First-principles data

| Compound | Symmetry | Case | Method | Remark | Result |
|---|---|---|---|---|---|
| tetragonal Au2 Ba1 F8 | I-4, No. 82 | - | r2SCAN meta-GGA | - | powder d 0.60 pm/V; largest d with pump and harmonic polarised alike 0.82 pm/V; Miller ratio 0.150 pm/V |
| monoclinic Al1 Gd2 Ge6 | C2/m, No. 12 | - | r2SCAN meta-GGA | - | elastic constant (C46) 0.8 GPa |
| Bi in place of Ge or Si at the interface of Si0.5Ge0.5 on Si(111) | - | 0.65×10¹⁴ per cm² | r2SCAN meta-GGA | the alloy is an ordered stand-in | segregation energy (from the interior of Si) 0.00 eV; segregation energy (from the interior of Si0.5Ge0.5) -0.06 eV |
| Rb2Pd3Se4 | Fddd | As on Se's site | r2SCAN+rVV10 with HSE06 band edges | - | unpaired electrons (charge +1) 0.00; unpaired electrons (charge 0) 1; unpaired electrons (charge -1) 0.00 |
| orthorhombic ordered Hf<sub>0.5</sub>Zr<sub>0.375</sub>Ti<sub>0.125</sub> | Pmn2<sub>1</sub>, No. 31 | - | HSE06 hybrid DFT | - | calculated band gap 0.00 eV |
| platinum(111) grown on gallium(II) sulfide (0001) | - | - | r2SCAN+rVV10 | this method failed a lab check: work of separation | work of separation 0.757 J/m² |
| BaMgTiF7 | P21/c | - | r2SCAN+U | - | site moments (Ti) 0.69 μB |
| Ca8PdPt2 | Cm | - | r2SCAN meta-GGA | - | energy of formation -0.55 eV/atom |